First-principles data

HSE06 hybrid DFT predicts that Ba2 Co1 Cu1 N1 (P4/mmm, no. 123) has a unit cell volume of 114.2 Å³, a number of formula units Z of 1 and a volume per atom of 22.84 Å³. r2SCAN+D3(BJ) predicts that S1 Se9 Sn5 (P3m1, no. 156) has a unit cell volume of 389.4 Å³, a number of formula units Z of 1 and a volume per atom of 25.96 Å³.